Simulation summary

With DFT-PBEsol, we obtain for 2H-aluminium phosphide (at a pressure of 1.5 GPa) a lowest q = 0 optical phonon frequency ν_opt (minus sign if imaginary) of 95.92 cm^-1, a directionally averaged lattice thermal conductivity κ_L at room temperature of 74.55 W/(m K), an in-plane (⊥ c) lattice thermal conductivity at room temperature of 74.61 W/(m K), a lattice thermal conductivity κ_L along c at room temperature of 74.42 W/(m K) and an average lattice thermal conductivity of the isotopically pure crystal at room temperature of 74.55 W/(m K). In the lab, AlP (F-43m) at ambient pressure shows a thermal conductivity of 0.9 W/(cm K) (300 K). In the lab, AlP (zincblende, F-43m) at ambient pressure shows a thermal conductivity of 90 W/(m K) (298 K) and a thermal conductivity of 0.9 W/(cm K). With PET-MAD-S 1.6 (machine-learned potential), we obtain for CsKZrF6 (space group P312) a lowest q = 0 optical phonon frequency ν_opt (minus sign if imaginary) of 26.24 cm^-1. Calculations on C54H58Sn2 (space group P-1) with rVV10 yield a lowest q = 0 optical phonon frequency ν_opt (minus sign if imaginary) of 22.30 cm^-1. With DFT (r2SCAN), we obtain for BeZn4S2Se3 (space group R3m) a lowest q = 0 optical phonon frequency ν_opt (minus sign if imaginary) of 42.10 cm^-1. With DFT-PBEsol, we obtain for Ge2STe (space group Cm) (+1% biaxial strain in the (001) plane) a lowest q = 0 optical phonon frequency ν_opt (minus sign if imaginary) of 55.55 cm^-1, a directionally averaged lattice thermal conductivity κ_L at room temperature of 1.380 W/(m K) and an average lattice thermal conductivity of the isotopically pure crystal at room temperature of 1.389 W/(m K). With DFT (r2SCAN), we obtain for Y3Ag2Ga (space group P4/mmm) a lowest q = 0 optical phonon frequency ν_opt (minus sign if imaginary) of 66.22 cm^-1. Calculations on CaAgRhH6 (space group F-43m) (+1.5% [001] uniaxial strain, lateral dimensions fixed) with DFT-PBEsol yield a lowest q = 0 optical phonon frequency ν_opt (minus sign if imaginary) of -157.9 cm^-1, an average high-frequency dielectric constant of 5.893, a directionally averaged long-wavelength refractive index of 2.428 and a refractive index difference n_e − n_o of 0.007. With DFT-PBEsol, we obtain for Cs2CdS2 (space group Ibam) ((010)-plane biaxial strain: +1.6%) a lowest q = 0 optical phonon frequency ν_opt (minus sign if imaginary) of 36.27 cm^-1, an average high-frequency dielectric constant of 4.172 and a directionally averaged long-wavelength refractive index of 2.042. Calculations on magnesium telluride (space group P4_2/mnm) with LDA+U+SOC yield a lowest q = 0 optical phonon frequency ν_opt (minus sign if imaginary) of 10.31 cm^-1. Calculations on η-Ti3N2 with hybrid DFT (HSE06) yield a lowest q = 0 optical phonon frequency ν_opt (minus sign if imaginary) of 163.0 cm^-1. With DFT (r2SCAN), we obtain for Hf2B3C (space group Imm2) (on the lattice of Y2B3C) a lowest q = 0 optical phonon frequency ν_opt (minus sign if imaginary) of 64.07 cm^-1. With DFT (r2SCAN), we obtain for RbKLi2Se2 (space group P4mm) a lowest q = 0 optical phonon frequency ν_opt (minus sign if imaginary) of 77.38 cm^-1, an average high-frequency dielectric constant of 3.731, a directionally averaged long-wavelength refractive index of 1.932 and a refractive index difference n_e − n_o of -0.043. Calculations on Nb3Mo3Ni2 (space group P4mm) with hybrid DFT (HSE06) yield a lowest q = 0 optical phonon frequency ν_opt (minus sign if imaginary) of 122.4 cm^-1. With DFT-PBEsol, we obtain for HfGaZn (space group Imma) a lowest q = 0 optical phonon frequency ν_opt (minus sign if imaginary) of 83.15 cm^-1, an EPC constant λ of 0.289 and an electronic mean free path at room temperature of 6.234 nm. With MACE-MPA-0 (machine-learned potential), we obtain for Mg2MoPt3 (space group P4/mmm) a lowest q = 0 optical phonon frequency ν_opt (minus sign if imaginary) of 60.37 cm^-1. Calculations on La6IrO12 (space group R-3) (+2.4% [0001] uniaxial strain, lateral dimensions fixed) with MACE-MPA-0+D3(BJ) (machine-learned potential) yield a lowest q = 0 optical phonon frequency ν_opt (minus sign if imaginary) of 81.54 cm^-1. Calculations on CoPdAgIn (space group Pmmm) (fixed PtPdAgIn cell) with hybrid DFT (HSE06) yield a lowest q = 0 optical phonon frequency ν_opt (minus sign if imaginary) of 73.07 cm^-1. With PET-OMat-S (machine-learned potential), we obtain for MgZr3Cu2NiAl2 (space group Amm2) a lowest q = 0 optical phonon frequency ν_opt (minus sign if imaginary) of 113.5 cm^-1. With DFT-PBEsol, we obtain for CuBOSe (space group Cc) (at a pressure of 6 GPa) a lowest q = 0 optical phonon frequency ν_opt (minus sign if imaginary) of 48.80 cm^-1, an average high-frequency dielectric constant of 8.696 and a directionally averaged long-wavelength refractive index of 2.949. Calculations on TiSiC2 (space group P-4m2) with DFT (r2SCAN) yield a lowest q = 0 optical phonon frequency ν_opt (minus sign if imaginary) of 274.8 cm^-1, a directionally averaged lattice thermal conductivity κ_L at room temperature of 102.1 W/(m K), an in-plane (⊥ c) lattice thermal conductivity at room temperature of 118.8 W/(m K) and an average lattice thermal conductivity of the isotopically pure crystal at room temperature of 113.5 W/(m K). Calculations on K2NaAgF6 (space group Fm-3m) (fixed K2NaCuF6 cell) with DFT-PBEsol (remark: doubtful: a missing or small moment may come from starting with too little spin, or none) yield a lowest q = 0 optical phonon frequency ν_opt (minus sign if imaginary) of -89.17 cm^-1. Calculations on NiWAs2 (space group P6_3/mmc) with hybrid DFT (HSE06) yield a lowest q = 0 optical phonon frequency ν_opt (minus sign if imaginary) of 75.10 cm^-1. Calculations on AgAlS2 (space group P3m1) with DFT (LDA) yield a lowest q = 0 optical phonon frequency ν_opt (minus sign if imaginary) of 55.22 cm^-1. Calculations on BaCaCo2O8 (space group C2) with CHGNet 0.3.0 (machine-learned potential) yield a lowest q = 0 optical phonon frequency ν_opt (minus sign if imaginary) of -45.83 cm^-1.